Calculated properties

## CsMgTlCl6 (P312), (11-20) surface plane, 13.3 Å thin film
HLE16 results
surface ionisation energy: 8.55 eV

## Er5Pt2Bi (I4/mcm)
DFT (r2SCAN) results
product of resistivity and electron mean free path along the least favourable axis: 34.8 ×10⁻¹⁶ Ω m²